formula & symmetry & system & theory & remark & result \\
\hline
NaInSe2 & R-3m & on the r2SCAN structure & evGW0 & - & calculated minimum direct band gap 2.56 eV \\
Ca2BiGaO6 & P2_1/c & substitutional La impurity at the Ca site, in equilibrium with the phases into which the crystal would decompose & r2SCAN with HSE06 band edges & further charges may be stable & charge-state +1 formation energy (E_F at the VB maximum) -1.80 eV; charge-state 0 formation energy (E_F at the VB maximum) 0.92 eV \\
TaH2 & Fm-3m & - & r²SCAN & - & bare conduction-electron plasma energy E_p 6.49 eV; ħω of the lowest plasmon 9.12 eV; plasmonic quality factor −ε_1/ε_2 at 633 nm 0.13; fraction of incident sunlight absorbed by an opaque specimen 41 %; visible light transmission (VLT) through a 10 nm film 33 %; mean imaginary part of the interband dielectric function from 800 to 2500 nm 17 \\
Sr6TeSe3S2 & C2/m & at 300 K & r2SCAN+rVV10 & - & median phonon mean free path for heat conduction 39 nm; v_median of heat-carrying phonons 2.2 km/s; thermal-conductivity-weighted median phonon lifetime 17 ps \\
CuZrF6 & P-1 & - & r²SCAN & - & C24 -9.5 GPa; C25 0.9 GPa; C26 -5.1 GPa; C34 10.7 GPa; C35 -2.5 GPa; C36 -4.2 GPa \\
Ca2AgSn5 & I-42m & - & r²SCAN & - & DOS(E_F) (with SOC) 0.42 per eV per atom \\
Ta3VMn4 & P4/mmm & - & r²SCAN & - & atomic volume 14.1 Å³/atom \\
LaRhPdSn & P-3m1 & - & r²SCAN & - & shear modulus of elasticity 31.5 GPa; Young's modulus (Y) 84.0 GPa; Poisson's coefficient ν 0.33; crystal density 8.92 g/cm3; hydrostatic bulk modulus 80.3 GPa; universal anisotropic index 0.21 \\
IrPTe & Pbca & - & r²SCAN & - & Fröhlich polaron constant α of conduction electrons 0.162; electron polaron stabilization energy 5.8 meV; polaron effective mass m*_p (electron) 0.48 m_0; average LO phonon energy 35 meV \\
Pr2Pd2Pb & P4/mbm & - & r²SCAN & metallic, and in good metals electrons carry most of the heat & K/G 2.79; longitudinal sound velocity 3.55 km/s; shear wave velocity 1.75 km/s; mean sound velocity v_m 1.96 km/s; Debye temperature 201 K; minimum phonon thermal conductivity 0.46 W/m-K \\
Rh4In3Al & P4/mmm & - & r²SCAN & - & C11 289 GPa; C12 101 GPa; C13 153 GPa; C33 235 GPa; C44 93.3 GPa; C66 81.0 GPa \\
SnGe & P3m1 & at 4.5 GPa & HSE06 & - & minimum optical phonon frequency ω_min at the Γ point (imaginary modes negative) 32.83 cm-1 \\
SrCa2Se3 & P-3m1 & N on Se's site, site 2d at 1/3 2/3 0.82 & r2SCAN+rVV10 with HSE06 band edges & - & PL band width W(300 K) for electron capture by the 0 state 0.45 eV \\
Na2HgO2 & I4/mmm & - & HSE06 & - & calculated band-gap energy 2.95 eV \\
Cs2CuF8 & C2/m & - & r²SCAN & - & electron density-of-states effective mass 4.7 m_0; N_C (300 K) 2.5e+20 per cm³; CB1–CB2 separation within the CBM spin channel 2.13 eV; energy separation to the opposite-spin conduction band minimum 0.52 eV; m_h 28 m_0; effective hole mass for density of states calculations 15 m_0 \\
α-BiTaO4 & - & interstitial H atom, in the growth that favours it most & r2SCAN with HSE06 band edges & - & charge-state +1 formation energy (E_F at the VB maximum) -2.08 eV; charge-state -1 formation energy (E_F at the VB maximum) 4.96 eV \\